Simulation summary

[HSE] Ca4PdO6 in R-3c: calculated smallest direct band-gap energy Eg,dir = 3.59 eV, calculated Eg (with SOC) = 3.58 eV
[r²SCAN] aluminum titanate in Cmc21: electron effective mass for density of states calculations = 7.7 m_0, effective density of states in the conduction band at 300 K = 5.3e+20 per cm³, energy separation between the two lowest conduction bands = 0.00 eV, valence-band hole effective mass = 2.6 m_0, mh* (DOS) = 5.4 m_0, hole effective density of states (Nv) at 300 K = 3.2e+20 per cm³
[r2SCAN+rVV10] MgSnSb2 in P-42c: ΔHf = -0.2 eV/atom
[HSE] delafossite AgRhO2 in R-3m: high-frequency dielectric constant ε∞ = 7.28, refraction index = 2.70, optical anisotropy Δn = 0.122, sub-bandgap reflectance = 0.211, αe = 8.24 Å³ per formula unit
[r2SCAN+rVV10] C18H20MnN4O8 in P-1: compression modulus = 22 GPa
[r2SCAN+rVV10] UO(P2O7) in C2/m: electron effective mass for density of states calculations = 37 m_0, effective density of states in the conduction band at 300 K = 5.6e+21 per cm³, energy separation between the two lowest conduction bands = 0.01 eV, valence-band hole effective mass = 20 m_0, hole eff. mass (in-plane) = 21 m_0, mh* (DOS) = 17 m_0
[r2SCAN+rVV10] LiBC2O4F2·2H2O in P21/c: Pugh's ratio B/G = 2.31, longitudinal wave speed cL = 4.07 km s⁻¹, transverse wave speed cT = 2.13 km s⁻¹, vm = 2.38 km s⁻¹, ΘD = 336 K, κ_min = 1.0 W/m-K
[r2SCAN with HSE06 band edges] SbO(AsO4) in P212121, As self-interstitial (As_{i}) (remark: further charges may be stable): 0–0 transition energy for electron capture starting from charge state +2 = 2.30 eV, dFC (electron capture, initial charge state +2) = 1.38 eV, mean energy of the phonons coupled to electron capture by a center of charge +2 = 49 meV, lower bound on the HR factor for electron capture at charge +2 = 28.4, classical energy barrier to non-radiative electron capture by the defect in charge state +2 = 0.15 eV, emission maximum assuming radiative electron capture by a center of charge +2 = 0.92 eV